Simulation summary

Within DFT-r2SCAN, Ra2ZnF6 (space group I4/mmm) is found to have a hole mass (in the ab plane) of 3.4 m_e.
CsLiPuCl5 (space group C2/c) was studied in r2SCAN+rVV10, where its hole mass (along c) equals 13 m_e.
Within DFT-r2SCAN, LiAuF4 (space group C2/c) is found to have a hole mass (normal to the bc plane) of 2.8 m_e, a hole mass (along b) of 3.3 m_e and a hole mass (along c) of 5.9 m_e.
Within DFT-r2SCAN, CaGa2O4 (space group Ama2) is found to have a hole mass (along a) of 1.0 m_e, a hole mass (along b) of 1.3 m_e and a hole mass (along c) of 4.8 m_e.
Y2Cu2O2SeS (space group P4mm) was studied in DFT-r2SCAN, where its hole mass (in the ab plane) equals 0.74 m_e and its hole mass (along c) equals 3.6 m_e.
Within DFT-r2SCAN, SmHP4O12 (space group P-1) is found to have a hole mass (at 10° from [1−1−1]) of 9.5 m_e and a hole mass (at 14° from the normal to the bc plane) of 23 m_e.
Within r2SCAN+rVV10, K2Zn2Te2S (space group C2/m) is found to have a hole mass (along b) of 0.24 m_e, a hole mass (at 9° from [10−1]) of 3.7 m_e and a hole mass (at 24° from [101]) of 6.3 m_e.
InAlTe2 (space group I-42d) was studied in r2SCAN+rVV10, where its hole mass (in the ab plane) equals 0.57 m_e and its hole mass (along c) equals 0.60 m_e.
AgTaWO6 (space group P-31c) was studied in DFT-r2SCAN, where its hole mass (in the ab plane) equals 1.6 m_e and its hole mass (along c) equals 0.88 m_e.
Co2Sn3Se3 (space group R-3) was studied in DFT-r2SCAN, where its hole mass (in the ab plane) equals 0.26 m_e and its hole mass (along c) equals 0.23 m_e.
Within DFT-r2SCAN, CmIrH6 (space group R-3m) is found to have a hole mass (in the ab plane) of 0.53 m_e and a hole mass (along c) of 0.40 m_e.
Within DFT-r2SCAN, Ag6ZnF8 (space group R-3) is found to have a hole mass (in the ab plane) of 11 m_e and a hole mass (along c) of 11 m_e.
Ba3Ga2(HPO3)6 (space group R-3) was studied in DFT-r2SCAN, where its hole mass (in the ab plane) equals 4.8 m_e and its hole mass (along c) equals 4.7 m_e.
C14H10N2O (space group P-1) was studied in r2SCAN+rVV10, where its hole mass (at 4° from [110]) equals 5.3 m_e, its hole mass (at 4° from [1−10]) equals 14 m_e and its hole mass (at 4° from the normal to the ab plane) equals 36 m_e.
Within r2SCAN+rVV10, PbHgBr4 (space group C2/m) is found to have a hole mass (normal to the ab plane) of 0.90 m_e, a hole mass (along b) of 1.7 m_e and a hole mass (along a) of 2.0 m_e.
MnSnWO6 (space group P-31c) was studied in r2SCAN+U, where its hole mass (in the ab plane) equals 2.7 m_e and its hole mass (along c) equals 5.6 m_e.
Within DFT-r2SCAN, LiAg2PS4 (space group I-42m) is found to have a hole mass (in the ab plane) of 0.92 m_e.
Within r2SCAN+U+rVV10, Cs2Ag2MnCl6 (space group C2/m) is found to have a hole mass (along b) of 2.1 m_e, a hole mass (at 8° from a) of 3.8 m_e and a hole mass (at 8° from the normal to the ab plane) of 41 m_e.
Within r2SCAN+rVV10, Rb3As2Cl9 (space group P-3m1) is found to have a hole mass (in the ab plane) of 2.1 m_e and a hole mass (along c) of 0.51 m_e.
Within r2SCAN+rVV10, HgSnI2 (space group R3m) is found to have a hole mass (in the ab plane) of 0.73 m_e and a hole mass (along c) of 0.29 m_e.
SrGaPaO5 (space group C2/c) was studied in DFT-r2SCAN, where its hole mass (at 3° from a) equals 1.2 m_e, its hole mass (at 3° from the normal to the ab plane) equals 2.7 m_e and its hole mass (along b) equals 3.6 m_e.
Within r2SCAN+rVV10, In3ZrCl7 (space group Cm) is found to have a hole mass (along b) of 0.34 m_e, a hole mass (at 14° from c) of 0.91 m_e and a hole mass (at 14° from the normal to the bc plane) of 1.7 m_e.
CsDyZnTe3 (space group Cmcm) was studied in r2SCAN+rVV10, where its hole mass (along a) equals 0.18 m_e, its hole mass (along c) equals 1.3 m_e and its hole mass (along b) equals 2.4 m_e.
SrZrV2O8 (space group P-3m1) was studied in DFT-r2SCAN, where its hole mass (in the ab plane) equals 1.4 m_e.